Simulation summary

Q: What does DFT-r2SCAN give for orthorhombic Hf1 Pt1 Si1 (Pnma)?
A: The optical absorption per unit volume of a small spherical particle in water between 400 and 700 nm is 12 μm²/μm³ and the optical absorption per unit volume of a small spherical particle in water between 700 and 1350 nm is 2.9 μm²/μm³.

Q: What does DFT-r2SCAN give for 119Sn Mössbauer spectroscopy of orthorhombic Cu4 Ge1 Sn1 (Cmcm)?
A: The isomeric shift of Sn referred to CaSnO3 or SnO2 is 2.01 mm/s, the electric quadrupole splitting at the tin nucleus is 1.23 mm/s, the main component Vzz of the EFG tensor at Sn is -14.8 ×10²¹ V/m² and the ηQ(Sn) is 0.12.

Task: estimate the r2SCAN with HSE06 band edges result for the V_Zn defect in orthorhombic Mg2 S2 Se1 Zn1 (Cmc21) (at the defect's most favorable μ limit).
Answer: formation energy (charge -2, Fermi level at VBM) 5.71 eV

Q: What does DFT-PBEsol give for hexagonal Ni3 Pb1 (P63/mmc)?
A: The lowest ω_opt(Γ) (< 0 if imaginary) is 80.58 cm^-1.

Task: estimate the DFT-HSE06 result for the Si_Al defect in rhombohedral Al4C3 (6c position, (x, y, z) = (0, 0, 0.13)) (remark: further charges may be stable).
Answer: E(+1/0) - E_VBM 2.14 eV and donor ionization energy (+1/0) 0.02 eV

Task: estimate the DFT-r2SCAN result for CaY2Se3 (Immm).
Answer: (ρλ)_max (worst transport axis) 22.9 ×10⁻¹⁶ Ω m²

Task: estimate the r2SCAN+rVV10 result for tetragonal Cu1 Nb2 Si2 (P4/mbm).
Answer: formation energy -0.4 eV atom⁻¹

Task: estimate the GAM result for tetragonal Pb3 Se1 Sn1 Te3 (P4/mmm) ((001)-plane biaxial strain: +1%).
Answer: lowest ω_opt(Γ) (< 0 if imaginary) -76.74 cm^-1

Q: What does HSE06+BSE give for tetragonal Mo1 O6 Sr2 Zn1 (I4/m)?
A: The lowest direct exciton binding energy is 1.156 eV, the excitation energy of the lowest-lying bright excitonic state is 3.174 eV and the real part of the complex refractive index at 589 nm with excitonic effects is 2.269.

Task: estimate the PET-OMAD-S (machine-learned potential) result for tetragonal Ca2 Mg1 Y1 (P4mm).
Answer: second-order elastic constant C44 21.38 GPa, Hill-averaged Poisson ratio 0.283, isotropic aggregate VP 4.112 km/s, transverse wave speed cT in a polycrystalline solid 2.260 km/s and θD^el 233.8 K

Q: What does PBEsol+DMFT give for tetragonal Mn2 S1 Te1 (I-42d) (remark: not the ground state)?
A: The maximum long-time d-shell magnetic moment in the paramagnetic phase is 4.801 μ_B and the highest instantaneous on-site magnetic moment of the d electrons is 4.821 μ_B.

Task: estimate the DFT-r2SCAN result for the (0001) surface of ErH3O3 (P63/m) (3.5 Å film) (remark: not the ground state; doubtful).
Answer: surface IP 5.1 eV